DFT results

Task: estimate the r2SCAN result for Ru5Ti4Mg in P4/mmm, #123.
Answer: single-crystal elastic constant C11 397 GPa, single-crystal elastic constant C12 115 GPa, single-crystal elastic constant C13 103 GPa, single-crystal elastic constant C33 322 GPa, single-crystal elastic constant C44 77.9 GPa and single-crystal elastic constant C66 89.9 GPa

Q: What does r2SCAN give for Pd8Al2Te in C2/m?
A: The single-crystal elastic constant C44 is 58.4 GPa, the single-crystal elastic constant C55 is 30.2 GPa, the single-crystal elastic constant C66 is 59.7 GPa, the single-crystal elastic constant C15 is -13.9 GPa, the single-crystal elastic constant C25 is 0.6 GPa and the single-crystal elastic constant C35 is -0.3 GPa.

Task: estimate the r2SCAN+U result for strontium cobalt tungstate in P-1, #2.
Answer: single-crystal elastic constant C44 36.1 GPa, single-crystal elastic constant C55 52.1 GPa, single-crystal elastic constant C66 69.5 GPa, single-crystal elastic constant C14 16.4 GPa, single-crystal elastic constant C15 -3.5 GPa and single-crystal elastic constant C16 -15.2 GPa

Task: estimate the r2SCAN+rVV10 result for C6H12MnN8O4 in P-1, #2.
Answer: single-crystal elastic constant C24 -0.1 GPa, single-crystal elastic constant C25 1.9 GPa, single-crystal elastic constant C26 1.5 GPa, single-crystal elastic constant C34 -0.9 GPa, single-crystal elastic constant C35 -2.4 GPa and single-crystal elastic constant C36 0.3 GPa

Task: estimate the r2SCAN result for NbBi2AgO6 in P21/c, #14.
Answer: single-crystal elastic constant C44 65.6 GPa, single-crystal elastic constant C55 53.9 GPa, single-crystal elastic constant C66 33.6 GPa, single-crystal elastic constant C15 4.5 GPa, single-crystal elastic constant C25 -4.9 GPa and single-crystal elastic constant C35 10.9 GPa

Task: estimate the r2SCAN result for brownmillerite GaScSr2O5.
Answer: single-crystal elastic constant C44 67.8 GPa, single-crystal elastic constant C55 51.5 GPa and single-crystal elastic constant C66 65.2 GPa

Task: estimate the r2SCAN+rVV10 result for NbTlOBr4 in C2, #5.
Answer: single-crystal elastic constant C44 16.8 GPa, single-crystal elastic constant C55 11.4 GPa, single-crystal elastic constant C66 12.0 GPa, single-crystal elastic constant C15 -3.1 GPa, single-crystal elastic constant C25 -1.6 GPa and single-crystal elastic constant C35 -2.8 GPa

Q: What does r2SCAN+U give for MnCoMgF6 in P-31c, #163?
A: The single-crystal elastic constant C11 is 160 GPa, the single-crystal elastic constant C12 is 80.1 GPa, the single-crystal elastic constant C13 is 75.1 GPa, the single-crystal elastic constant C33 is 105 GPa, the single-crystal elastic constant C44 is 50.4 GPa and the single-crystal elastic constant C15 is 4.1 GPa.

Task: estimate the r2SCAN result for Ni3Hf2Si4 in Cmce, #64.
Answer: single-crystal elastic constant C44 93.6 GPa, single-crystal elastic constant C55 116 GPa and single-crystal elastic constant C66 92.0 GPa

Q: What does r2SCAN give for ZrHfSr2As4 in P2/m, #10?
A: The single-crystal elastic constant C44 is 61.6 GPa, the single-crystal elastic constant C55 is 61.2 GPa, the single-crystal elastic constant C66 is 49.8 GPa, the single-crystal elastic constant C15 is -20.7 GPa, the single-crystal elastic constant C25 is 20.8 GPa and the single-crystal elastic constant C35 is 0.1 GPa.

Task: estimate the r2SCAN result for yttrium molybdate in C2/c, #15.
Answer: single-crystal elastic constant C46 -0.5 GPa

Task: estimate the r2SCAN+U result for K2Fe2S3O12 in P212121, #19.
Answer: single-crystal elastic constant C11 94.9 GPa, single-crystal elastic constant C12 27.2 GPa, single-crystal elastic constant C13 31.5 GPa, single-crystal elastic constant C22 97.7 GPa, single-crystal elastic constant C23 37.2 GPa and single-crystal elastic constant C33 70.5 GPa

Q: What does r2SCAN give for wurtzite lanthanum nitride?
A: The single-crystal elastic constant C11 is 131 GPa, the single-crystal elastic constant C12 is 101 GPa, the single-crystal elastic constant C13 is 80.5 GPa, the single-crystal elastic constant C33 is 81.1 GPa and the single-crystal elastic constant C44 is 40.2 GPa.

Q: What does r2SCAN give for Cu3InS4 in I-42m?
A: The single-crystal elastic constant C11 is 97.8 GPa, the single-crystal elastic constant C12 is 76.5 GPa, the single-crystal elastic constant C13 is 73.9 GPa, the single-crystal elastic constant C33 is 96.3 GPa, the single-crystal elastic constant C44 is 32.2 GPa and the single-crystal elastic constant C66 is 36.6 GPa.

Task: estimate the r2SCAN+rVV10 result for C24H26Br2Si2 in P-1, #2.
Answer: single-crystal elastic constant C45 0.7 GPa, single-crystal elastic constant C46 0.0 GPa and single-crystal elastic constant C56 -0.4 GPa

Task: estimate the r2SCAN result for LaP3O9 in C2221.
Answer: single-crystal elastic constant C11 159 GPa, single-crystal elastic constant C12 63.9 GPa, single-crystal elastic constant C13 31.0 GPa, single-crystal elastic constant C22 144 GPa, single-crystal elastic constant C23 14.0 GPa and single-crystal elastic constant C33 117 GPa